First-principles data

formula  symmetry  case  theory  remark  result
Mg3ZnTe4  P-43m, #215  Te vacancy, under the most favorable growth conditions for the defect  r2SCAN+rVV10 with HSE06 band edges  -  ΔEf(q = +2) with the Fermi energy at the VBM -0.02 eV; ΔEf(q = +1) with the Fermi energy at the VBM 1.46 eV; ΔEf(q = 0) with the Fermi energy at the VBM 2.74 eV; ΔEf(q = -1) with the Fermi energy at the VBM 5.13 eV; ΔEf(q = -2) with the Fermi energy at the VBM 7.77 eV
ZrTaNb2  P4/mmm, #123  -  DFT-r2SCAN  -  ε1 at 633 nm -8.4; optical dielectric constant (imaginary part, 633 nm) 13
W3Sn  Pm-3n, #223  -  DFT (LDA)  -  average volume per atom 16.2 Å³ per atom
Li8N2Se  I41md, #109  Se vacancy  DD-RSH-CAM  further charges may be stable  transition level ε(2+/+) measured from the VBM 1.43 eV; transition level ε(2+/+) measured down from the CBM 2.30 eV; transition level ε(+/0) measured from the VBM 2.05 eV; transition level ε(+/0) measured down from the CBM 1.68 eV
Zr5TaZn4  P4/mmm  -  r2SCAN+D3(BJ)  -  average volume per atom 18.5 Å³ per atom
Hg3ZrS2Cl6  P-3m1, #164  -  r2SCAN+rVV10  -  electron band mass 1.20 m_0
Co2PtCu4  Imm2, #44  -  DFT-PBEsol  -  magnetization M 0.51 μB/atom
Sr2Sb2O2Se3  C2/m, #12  -  HSE06+SOC  -  relaxation-time-normalized electrical conductivity of the undoped crystal along its most conductive axis at 600 K 0.00018 ×10¹⁸ per Ω m s; relaxation-time-normalized electrical conductivity of the undoped crystal along its most conductive axis at 900 K 0.013 ×10¹⁸ per Ω m s; undoped σ/τ along the second-best conducting axis at 600 K 0.00015 ×10¹⁸ per Ω m s; undoped σ/τ along the second-best conducting axis at 900 K 0.011 ×10¹⁸ per Ω m s; σ/τ (no doping, third principal direction, T = 600 K) 1.6e-05 ×10¹⁸ per Ω m s; σ/τ (no doping, third principal direction, T = 900 K) 0.0012 ×10¹⁸ per Ω m s
YCd3  Cmcm, #63  -  DFT-r2SCAN  -  phonon energy at which the cumulative resistivity at 77 K reaches 50% of its total 8.6 meV
ScPd9Al2  P4/mmm, #123  -  DFT-r2SCAN  -  L* value 82; CIELAB a* -4; colour coordinate b* -3; CIE 1976 a,b chroma 5
La3BiO6  R-3, #148  hole carriers  r2SCAN+SOC  -  thermoelectric power at 600 K and a carrier density of 1e+18 cm⁻³ 728 uV/K; thermoelectric power at 600 K and a carrier density of 1e+19 cm⁻³ 530 uV/K; thermoelectric power at 600 K and a carrier density of 1e+20 cm⁻³ 330 uV/K; thermoelectric power at 600 K and a carrier density of 1e+21 cm⁻³ 123 uV/K
Fe6NiRh5  Immm, #71  -  r2SCAN+SOC  -  spin part of the magnetisation 1.89 T